We ran r2SCAN, Reuss's bound at 300 K on Hf2ZrGe2 [P4/mbm] and found that its bulk modulus (Reuss bound) at 300 K calculated with r²SCAN is 132.2 GPa.